Calculations on triclinic Ga2MnTeS3 in P1 with r2SCAN and HSE06 (remark: signs depend on the cell's orientation) yield a piezoelectric charge constant (d31) of -0.5 pC/N, a piezoelectric charge constant (d32) of 3.1 pC/N, a piezoelectric charge constant (d33) of -2.7 pC/N, a piezoelectric charge constant (d34) of 0.4 pC/N, a piezoelectric charge constant (d35) of -3.6 pC/N and a piezoelectric charge constant (d36) of 5.4 pC/N.

Calculations on tetragonal SnRhSbO6 in P4_2nm with r²SCAN (remark: signs depend on the cell's orientation) yield a piezoelectric charge constant (d15) of -0.4 pC/N, a piezoelectric charge constant (d31) of -0.2 pC/N and a piezoelectric charge constant (d33) of 0.3 pC/N.

Calculations on tetragonal PaGeSe in I4/mmm with r²SCAN yield a Pa-site μ_spin magnitude (incl. SOC) of 0.14 Bohr magnetons.

Calculations on rhombohedral Sn4Ag2Pd in R-3m (at the lattice parameters of PdCu2Sn4) with DFT-LDA yield a calculated E_gap of 0.00 eV.